Computed values

Within r2SCAN, Bi2Mg4O9 (P-3c1) is found to have a total magnetic moment of 0.00 μB per formula unit.
ClMoS₇Se₈Si₇ (P1) was studied in optB88-vdW (remark: the magnetic order is undecided), where its total magnetic moment equals 3.00 μB per formula unit.